Within r2SCAN+U, Zn2Fe3RhO8 [R-3m] is found to have a K/G of 2.81, a longitudinal sound velocity of 6.92 km s⁻¹, a transverse sound velocity of 3.40 km s⁻¹, a mean sound velocity vm of 3.82 km s⁻¹, a Debye temperature of 514 K and an amorphous limit of the lattice thermal conductivity of 1.6 W/(m K).
BaMgTe₂O₇ [Ama2, No. 40] was studied in r²SCAN, where its formation energy from the elements equals -1.96 eV atom⁻¹.
the Sr-Cu compound SrCu [P6₃/mmc, No. 194] was studied in GGA-PBEsol, where its density of states N(E) averaged over approximately EF ± 0.2 eV equals 0.571 states/eV per atom, its G_Hill equals 12.74 GPa, its VRH-averaged elastic modulus E equals 32.92 GPa, its elastic stiffness constant C11 equals 59.65 GPa, its elastic stiffness constant C12 equals 24.78 GPa and its elastic stiffness constant C13 equals 10.82 GPa.
MnInO3 [P63cm] was studied in r2SCAN+U, where its formation energy from the elements equals -1.98 eV atom⁻¹.
Within r²SCAN, the Ta-Pd-Al compound TaPd₅Al₂ [I4/mmm, No. 139] is found to have a ρλ figure of merit along the worst transport axis of 60.8 ×10⁻¹⁶ Ω m² and a spin polarization of the current of 3 %.
WTe2 [R3m] (at 600 K) was studied in r2SCAN+rVV10, where its lattice thermal conductivity κL equals 8.9 W/(m K), its monoisotopic lattice thermal conductivity equals 9.0 W/(m K), its κ_lat (grain size 100 nm) equals 5.2 W/(m K), its phonon thermal diffusivity Dph equals 5.7 mm²/s, its isochoric volumetric heat capacity equals 1.58 MJ/(m³ K) and its heat-capacity-weighted mean anharmonic linewidth relative to frequency (%) equals 0.80.
Hf2Fe3Co [R-3m] was studied in r²SCAN, where its 5d-projected local density of states at the Fermi level per eV per hafnium atom equals 0.48, its 3d-projected local density of states at the Fermi level per eV per iron atom equals 0.44 and its 3d-projected local density of states at the Fermi level per eV per cobalt atom equals 0.45.
barium lead fluoride (Ba₂PbF₆) [Immm, No. 71] was studied in AFQMC, where its E_coh per atom equals 4.973 eV atom⁻¹.
barium ditelluride [I4/mcm, No. 140] was studied in r2SCAN with spin–orbit coupling (remark: The undoped crystal's own electrons and holes change the coefficient by 10 μV/K or more up to 10¹⁸ per cm³ at 600 K and up to 10¹⁹ at 900 K, and the second set's often at heavier doping and lower temperature too. Those values hang on the gap, and on giving electrons and holes the same relaxation time. r2SCAN usually makes a gap too narrow. HSE06 gives these bands a gap of 1.06 eV), where its intrinsic S at T = 600 K (DOS scattering model) equals 495 uV/K and its intrinsic S at T = 900 K (DOS scattering model) equals 347 uV/K.
CaCu5-type EuCu₅ was studied in r²SCAN, where its density of states at the Fermi energy equals 0.54 per eV per atom.
Within r²SCAN, a cesium auride(210) slab [Fm3̄m, No. 225] is found to have a surface formation energy of 0.16 J m-2.
Within r²SCAN, HfTi2 [P6/mmm] is found to have a σ_abs/V for a small spherical nanoparticle in water at λ = 400–700 nm of 13 μm²/μm³ and a σ_abs/V for a small spherical nanoparticle in water at λ = 700–1350 nm of 3.9 μm²/μm³.
the Li-Ag-Cu compound LiAgCu [Imm2, No. 44] (keeping the AuAgCu lattice) was studied in r²SCAN (remark: doubtful), where its Fermi velocity averaged over the Fermi surface equals 9.391 10⁵ m/s.
Zr₂Fe₂Ir₂GaAl [P4̄m2, No. 115] was studied in r²SCAN, where its plasma frequency equals 2.84 eV, its RMS Fermi velocity equals 3.67 ×10⁵ m/s, its ρλ equals 24.4 ×10⁻¹⁶ Ω m², its plasma frequency along the direction where it is lowest equals 2.63 eV, its maximum plasma energy ħω_p equals 3.22 eV and its resistivity scaling figure of merit ρλ for the best axis equals 18.9 ×10⁻¹⁶ Ω m².
ZrRh3B [Pm-3m] was studied in HSE06 (remark: without LO-TO splitting), where its ω_max(Γ) equals 549 cm^-1.
Within r²SCAN, CsRbMgFeH₆ [P3m1, No. 156] is found to have an atomic volume of 15.7 Å3/atom.